Computed values

* Pb(111)/anatase-structured TiO2(101) interface: r2SCAN+rVV10 vertical distance across the interface 2.63 Å
* YSc4Mg [P4/mmm]: r²SCAN D_calc 3.13 g/cm^3
* Sr2Rh4PtB4 [Fmmm]: r²SCAN reflectivity for light of wavelength 450 nm 40 %, reflectivity for light of wavelength 550 nm 48 %, reflectivity for light of wavelength 633 nm 57 %, reflectivity for light of wavelength 650 nm 59 %
* Pd6Ag2Ge [P-62m]: r²SCAN real dielectric function ε1(633 nm) -7.4, Im(ε) at 633 nm 18
* C18H32MnN2O8P2 [P-1], (010) surface plane, outermost layer H, subsurface H, CH (out of CH2O), 2 H (out of C2H3), H, C2H (out of C2H3), CO, HO (out of CH2O), H, P and 2 H: r2SCAN+rVV10 E_surf 0.22 J/m²
* NbCu3 [P4/nmm]: HSE lowest optical-branch frequency at the BZ center (negative for an imaginary mode) 58.66 cm^-1
* InGaSe2 [Pmma], 2D sheet, 2L: r2SCAN+D3(BJ) cleaving energy 0.26 J/m²
* AuRhS2 [R-3m]: LDA atomic volume 18.2 A^3/atom
* Cs6TeSO8F2 [F-43m], biaxial ε∥ = +1.5%, (111) plane: GGA-PBEsol E(ε) − E(0) 0.930 meV atom⁻¹, average in-plane stress (σxx + σyy)/2 (tensile > 0) 0.613 GPa
* BaAgScSe3 [P2_1/m], missing selenium atom, on the 2e position, fractional coordinates 0.73, 0.25, 0.95: r2SCAN+rVV10 with HSE06 band edges (remark: further charges may be stable) ZPL (e⁻ capture at q = +2) 1.04 eV, structural relaxation energy after a defect of charge +2 captures an electron 0.50 eV, average phonon energy ⟨ħω⟩ for electron trapping at a defect of charge +2 14 meV, lower limit on the Huang–Rhys factor for electron capture by a center of charge +2 36.8, classical barrier for electron capture by multiphonon emission at a center of charge +2 0.14 eV, free-to-bound emission peak (radiative electron capture, initial q = +2) 0.54 eV
* Sr6MgRu2O12 [C2/m], at a temperature of 600 K: r²SCAN lattice contribution to the thermal conductivity along a within one grain of size 100 nm 1.6 W/(m·K), intragrain lattice thermal conductivity along b for a grain size of 100 nm 1.9 W/(m·K), lattice thermal conductivity along the c axis within a single 100 nm grain 1.6 W/(m·K)
* Cu3BSe4 [I-42m]: r²SCAN N_3d(EF) of Cu in states/(eV·Cu atom) 0.52, N_2p(EF) of B in states/(eV·B atom) 0.039, N_4p(EF) of Se in states/(eV·Se atom) 0.71
* TiTaRh2 [P4/mmm]: r²SCAN density of states at the Fermi level 0.40 per eV per atom
* NiRh4Zn5 [P4/mmm]: r²SCAN imaginary part of the interband dielectric function at 0.5 eV 65, imaginary part of the interband dielectric function at 0.75 eV 27, imaginary part of the interband dielectric function at 1 eV 18, imaginary part of the interband dielectric function at 1.25 eV 15, imaginary part of the interband dielectric function at 1.5 eV 13, imaginary part of the interband dielectric function at 2 eV 14
* In2TeSe2 [I41md], In vacancy: r2SCAN+rVV10 with HSE06 band edges (+1/-1) transition level above the valence band 0.79 eV, (+1/-1) transition level below the conduction band 1.41 eV, (-1/-3) transition level above the valence band 1.77 eV, (-1/-3) transition level below the conduction band 0.43 eV
* SrCu2GeS4 [P3221]: r2SCAN + spin-orbit coupling Seebeck coefficient at zero doping and T = 900 K -429 μV/K
* LaAuAl [Pnma]: r²SCAN incompressibility 68 GPa
* CoVO4 [Cmmm], +2% biaxial strain in the (100) plane: r²SCAN calculated Eg 0.00 eV
* Ti5Co2AgC5 [Pmma]: GGA-PBEsol enthalpy of formation -0.58 eV/atom
* Sr2Ir3CuAs4 [P-4m2]: r²SCAN reflectivity for light of wavelength 450 nm 36 %, reflectivity for light of wavelength 550 nm 42 %, reflectivity for light of wavelength 633 nm 53 %, reflectivity for light of wavelength 650 nm 56 %
* CrCdGaF6 [P312]: r²SCAN (remark: without LO-TO splitting) top zone-centre optical mode 504 cm^-1
* ZnSb4O9 [P2/c]: r²SCAN atomic volume 13.2 A^3/atom
* Y2Si [Cmcm], (001) surface plane: r²SCAN E_surf 1.18 J/m²
* Sr2CuGe [P2_1/m]: r²SCAN absolute value of the nuclear quadrupole coupling constant of germanium 22.9 MHz, highest zero-field quadrupole resonance frequency of the Ge nuclei 3.82 MHz